Computed values

Compound	Space group	Functional	Result
trigonal Cd2Zn2PSe2Br	P-3m1, No. 164	r2SCAN+rVV10	volume of the conventional unit cell (8 atoms) 185.5 Å³
tetragonal Nb3Au2	I4/mmm, No. 139	r2SCAN+SOC	volume of the conventional unit cell (10 atoms) 176.3 Å³
orthorhombic CaAg2Zn3	Cmmm, No. 65	r²SCAN	volume of the conventional unit cell 222.4 Å³; number of atoms in the cell 12; volume per atom 18.53 Å³
tetragonal Pb3SnS4	P4/mmm, No. 123	PBE	volume of the conventional unit cell (8 atoms) 213.0 Å³
C2N2S2	C2/c	r2SCAN+D4	volume of the conventional unit cell 441.1 Å³; number of atoms in the cell 24
monoclinic Cu4TiGeSe6	Cm, No. 8	r²SCAN	volume of the conventional unit cell 518.4 Å³; number of atoms in the cell 24
tetragonal Ag2BeHfTe4	P-42m, No. 111	HSE06	volume of the conventional unit cell 251.8 Å³; number of formula units Z 1; volume per atom 31.48 Å³
tetragonal ScTiInAl	I4/mmm, No. 139	PET-OMat-S (machine-learned potential)	volume of the conventional unit cell (16 atoms) 310.5 Å³
Pt2Co5Cu	Cmmm	EAM (force field)	volume of the conventional unit cell 189.9 Å³; number of formula units Z 2; volume per atom 11.87 Å³
tetragonal BaPt3Si	P4mm, No. 99	PBEsol	volume of the conventional unit cell (5 atoms) 95.80 Å³
Sr2CuAgAl4Si2	C2	HSE06	volume of the conventional unit cell 403.9 Å³; number of formula units Z 2
trigonal ScGe2SbTe5	P3m1, No. 156	rVV10	volume of the conventional unit cell 274.6 Å³; number of atoms in the cell 9
monoclinic Pb2HgO2Cl2	C2/m, No. 12	LDA	volume of the conventional unit cell (14 atoms) 287.7 Å³
trigonal Cd6S2SeTe3	P3m1, No. 156	Stillinger-Weber (force field)	volume of the conventional unit cell 356.0 Å³; number of formula units Z 1
tetragonal CsNaTe	P4/nmm, No. 129	r2SCAN+rVV10	volume of the conventional unit cell (6 atoms) 237.1 Å³; volume per atom 39.51 Å³
triclinic RbLiSnBr5Cl	P1, No. 1	SevenNet-l3i5+D3(BJ) (machine-learned potential)	volume of the conventional unit cell (9 atoms) 297.2 Å³
orthorhombic Sc2InN3	Pmmm, No. 47	LDA	volume of the conventional unit cell (Z = 2) 136.9 Å³; volume per atom 11.41 Å³
orthorhombic Al3GaInN5	Imm2, No. 44	r²SCAN	volume of the conventional unit cell (20 atoms) 188.8 Å³
monoclinic K2NaLa2V3O12	C2/c, No. 15	r²SCAN	volume of the conventional unit cell 1263 Å³; number of formula units Z 4
rhombohedral Hg3As4O12Cl2	R-3, No. 148	r2SCAN+rVV10	volume of the conventional unit cell (hexagonal axes) 1038 Å³; number of atoms in the cell 63
rhombohedral Ga4PAs3	R3m, No. 160	MACE-MPA-0 (machine-learned potential)	volume of the conventional unit cell (hexagonal axes, 24 atoms) 549.9 Å³; volume per atom 22.91 Å³
rhombohedral VWO2	R-3m, No. 166	r²SCAN	volume of the conventional unit cell (hexagonal axes) 127.5 Å³; number of atoms in the cell 12
rutile (TiO2)	-	PBE	volume of the conventional unit cell (Z = 2) 64.17 Å³
hexagonal NbW2MoS8	P-6m2, No. 187	LDA	volume of the conventional unit cell 206.3 Å³; number of atoms in the cell 12
tetragonal La2Lu10Mg9Ga4Ge5Ta2O48	I-4, No. 82	HSEsol	volume of the conventional unit cell 1856 Å³; number of formula units Z 2
orthorhombic YWFe6Co5	Imm2, No. 44	r²SCAN	volume of the conventional unit cell (Z = 2) 339.3 Å³
rock-salt PbTe	Fm-3m	PBEsol	volume of the conventional unit cell (8 atoms) 267.5 Å³
rhombohedral Fe3Co2Al3	R3m, No. 160	r²SCAN	volume of the conventional unit cell (hexagonal axes, 24 atoms) 277.2 Å³
RaGe7N10	Pc	r²SCAN	volume of the conventional unit cell 502.2 Å³; number of atoms in the cell 36; volume per atom 13.95 Å³
cubic CaMoF6	Fm-3m, No. 225	PET-OMat-S (machine-learned potential)	volume of the conventional unit cell (Z = 4) 619.2 Å³; volume per atom 19.35 Å³
4H-Au	P63/mmc	PET-OMAD-S (machine-learned potential)	volume of the conventional unit cell (4 atoms) 67.78 Å³
Sc3MoRu4	P4/mmm	r²SCAN	volume of the conventional unit cell 126.9 Å³; number of atoms in the cell 8